DFT results

1. C16H20Cl2CuN4O10 in #2: r2SCAN+rVV10 shifted to the HSE06 gap threshold energy for direct absorption of 1 per micrometer 4.40 eV, calculated offset of the absorption onset above the band gap 0.47 eV, threshold energy for direct absorption of 10 per micrometer 4.47 eV, direct-transition absorption coefficient α(589 nm) 0.00 per μm, maximum theoretical PV efficiency for a 0.5-micrometer-thick absorber (direct absorption only) 0.0 %
2. ordered Mg0.125Zn0.875O in #156: r2SCAN shifted to the HSE06 gap threshold energy for direct absorption of 1 per micrometer 2.84 eV, calculated offset of the absorption onset above the band gap 0.01 eV, threshold energy for direct absorption of 10 per micrometer 3.54 eV, direct-transition absorption coefficient α(589 nm) 0.00 per μm, maximum theoretical PV efficiency for a 0.5-micrometer-thick absorber (direct absorption only) 6.5 %
3. C16H13NO5S2Se in #4: r2SCAN+rVV10 shifted to the HSE06 gap threshold energy for direct absorption of 1 per micrometer 3.80 eV, calculated offset of the absorption onset above the band gap 0.08 eV, threshold energy for direct absorption of 10 per micrometer 3.84 eV, direct-transition absorption coefficient α(589 nm) 0.00 per μm, maximum theoretical PV efficiency for a 0.5-micrometer-thick absorber (direct absorption only) 0.2 %
4. SrCrThN4 in #11: r2SCAN shifted to the HSE06 gap threshold energy for direct absorption of 1 per micrometer 2.94 eV, calculated offset of the absorption onset above the band gap 0.23 eV, threshold energy for direct absorption of 10 per micrometer 3.14 eV, direct-transition absorption coefficient α(589 nm) 0.00 per μm, maximum theoretical PV efficiency for a 0.5-micrometer-thick absorber (direct absorption only) 4.8 %
5. YPuCl6 in #5: r2SCAN+rVV10 shifted to the HSE06 gap threshold energy for direct absorption of 1 per micrometer 3.70 eV, calculated offset of the absorption onset above the band gap 0.14 eV, threshold energy for direct absorption of 10 per micrometer 6.00 eV, direct-transition absorption coefficient α(589 nm) 0.00 per μm, maximum theoretical PV efficiency for a 0.5-micrometer-thick absorber (direct absorption only) 0.3 %
6. BiHgO2Cl in P21/m: r2SCAN+rVV10 shifted to the HSE06 gap threshold energy for direct absorption of 1 per micrometer 3.36 eV, calculated offset of the absorption onset above the band gap 0.24 eV, threshold energy for direct absorption of 10 per micrometer 3.59 eV, direct-transition absorption coefficient α(589 nm) 0.00 per μm, maximum theoretical PV efficiency for a 0.5-micrometer-thick absorber (direct absorption only) 1.8 %
7. Zn2VO4 in #74: r2SCAN+U shifted to the HSE06 gap threshold energy for direct absorption of 1 per micrometer 3.07 eV, calculated offset of the absorption onset above the band gap 0.14 eV, threshold energy for direct absorption of 10 per micrometer 3.83 eV, direct-transition absorption coefficient α(589 nm) 0.00 per μm, maximum theoretical PV efficiency for a 0.5-micrometer-thick absorber (direct absorption only) 3.6 %
8. HfSe2Cl12 in #43: r2SCAN+rVV10 shifted to the HSE06 gap threshold energy for direct absorption of 1 per micrometer 4.14 eV, calculated offset of the absorption onset above the band gap 0.05 eV, threshold energy for direct absorption of 10 per micrometer 4.22 eV, direct-transition absorption coefficient α(589 nm) 0.00 per μm, maximum theoretical PV efficiency for a 0.5-micrometer-thick absorber (direct absorption only) 0.0 %
9. NaZn2BO4 in I-42m: r2SCAN shifted to the HSE06 gap threshold energy for direct absorption of 1 per micrometer 4.63 eV, calculated offset of the absorption onset above the band gap 0.25 eV, threshold energy for direct absorption of 10 per micrometer 5.51 eV, direct-transition absorption coefficient α(589 nm) 0.00 per μm, maximum theoretical PV efficiency for a 0.5-micrometer-thick absorber (direct absorption only) 0.0 %
10. Cs2Ge4O7 in P-3m1: r2SCAN shifted to the HSE06 gap threshold energy for direct absorption of 1 per micrometer 4.61 eV, calculated offset of the absorption onset above the band gap 0.15 eV, threshold energy for direct absorption of 10 per micrometer 4.70 eV, direct-transition absorption coefficient α(589 nm) 0.00 per μm, maximum theoretical PV efficiency for a 0.5-micrometer-thick absorber (direct absorption only) 0.0 %
11. Cs3NpCl6 in #12: r2SCAN+rVV10 shifted to the HSE06 gap threshold energy for direct absorption of 1 per micrometer 4.83 eV, calculated offset of the absorption onset above the band gap 1.13 eV, threshold energy for direct absorption of 10 per micrometer 5.05 eV, direct-transition absorption coefficient α(589 nm) 0.00 per μm, maximum theoretical PV efficiency for a 0.5-micrometer-thick absorber (direct absorption only) 0.0 %
12. Ba2AgO2F in #166: r2SCAN shifted to the HSE06 gap threshold energy for direct absorption of 1 per micrometer 4.16 eV, calculated offset of the absorption onset above the band gap 0.08 eV, threshold energy for direct absorption of 10 per micrometer 4.25 eV, direct-transition absorption coefficient α(589 nm) 0.00 per μm, maximum theoretical PV efficiency for a 0.5-micrometer-thick absorber (direct absorption only) 0.0 %
13. KSrLaCl6 in P-31c: r2SCAN+rVV10 shifted to the HSE06 gap threshold energy for direct absorption of 1 per micrometer 6.69 eV, calculated offset of the absorption onset above the band gap 0.13 eV, threshold energy for direct absorption of 10 per micrometer 7.06 eV, direct-transition absorption coefficient α(589 nm) 0.00 per μm, maximum theoretical PV efficiency for a 0.5-micrometer-thick absorber (direct absorption only) 0.0 %
14. CsTl(SeO4)2 in #148: r2SCAN shifted to the HSE06 gap threshold energy for direct absorption of 1 per micrometer 4.38 eV, calculated offset of the absorption onset above the band gap 0.51 eV, threshold energy for direct absorption of 10 per micrometer 4.92 eV, direct-transition absorption coefficient α(589 nm) 0.00 per μm, maximum theoretical PV efficiency for a 0.5-micrometer-thick absorber (direct absorption only) 0.0 %
15. C2H12N2O16S3U2 in #1: r2SCAN+rVV10 shifted to the HSE06 gap threshold energy for direct absorption of 1 per micrometer 4.36 eV, calculated offset of the absorption onset above the band gap 0.09 eV, threshold energy for direct absorption of 10 per micrometer 4.58 eV, direct-transition absorption coefficient α(589 nm) 0.00 per μm, maximum theoretical PV efficiency for a 0.5-micrometer-thick absorber (direct absorption only) 0.0 %
16. NaNdS2 in #166: r2SCAN shifted to the HSE06 gap (remark: 4f levels left out) threshold energy for direct absorption of 1 per micrometer 3.72 eV, calculated offset of the absorption onset above the band gap 0.66 eV, threshold energy for direct absorption of 10 per micrometer 3.78 eV, direct-transition absorption coefficient α(589 nm) 0.00 per μm, maximum theoretical PV efficiency for a 0.5-micrometer-thick absorber (direct absorption only) 0.4 %